At the r²SCAN level, Na3(HSO4)(SO4)·H2O in P1 shows a total magnetic moment per formula unit of 0.00 μB.
At the r²SCAN level, LaGa6 in Cmcm shows a total magnetic moment per formula unit of 0.00 μB.
According to r²SCAN, V2FeMg2O8 in Cmce (remark: another spin order may be lower) has a total magnetic moment per formula unit of 4.00 μB.
At the HSE06 level, NbTiO4 in I-4m2 shows a total magnetic moment per formula unit of 0.88 μB.
According to PBEsol, NiPtMnCo2Al5 in Pm (remark: another spin order may be lower) has a total magnetic moment per formula unit of 0.93 μB.
According to r²SCAN+D4, GeSeS in P-1 has a total magnetic moment per formula unit of 0.00 μB.
According to PBEsol, RuZrSr2O6 in I4/m (remark: another spin order may be lower) has a total magnetic moment per formula unit of 2.0 μB.
According to r²SCAN, Ir4Mg3U in P4/mmm has a total magnetic moment per formula unit of 0.54 μB.
At the PBE level, BiCs in P41 shows a total magnetic moment per formula unit of 0.00 μB.
According to r²SCAN+rVV10, Ti9CsSb6Te6 in P-31m (remark: the magnetic order is undecided) has a total magnetic moment per formula unit of 2.09 μB.
At the WC level, Y2IrCo in P4/mmm shows a total magnetic moment per formula unit of 0.47 μB.
According to r²SCAN, RuZn3Rb2F12 in R-3m has a total magnetic moment per formula unit of 2.00 μB.
At the r²SCAN level, Al3TiN4 in Pmn21 shows a total magnetic moment per formula unit of 0.00 μB.
At the r²SCAN+rVV10 level, C10H18CuN6S2 in P-1 shows a total magnetic moment per formula unit of 1.00 μB.
At the r²SCAN level, CuSrAs in P63/mmc shows a total magnetic moment per formula unit of 0.00 μB.
According to r²SCAN+rVV10, RhCd6Cl3 in R-3c has a total magnetic moment per formula unit of 0.00 μB.